Simulation summary

monoclinic ZrO2 [P21/c, No. 14], H_i-Al_Zr | HSE06 (remark: the host may rearrange around Al_Zr–H_i(+2)) | transition level ε(2+/1+) measured from the VBM 0.24 eV | transition level ε(2+/1+) measured down from the CBM 4.97 eV